{"formula": "K₃NdTm₂S₆", "sg": "C2/m, #12", "xc": "r2SCAN+rVV10", "average volume per atom [Å³ per atom]": 25.6}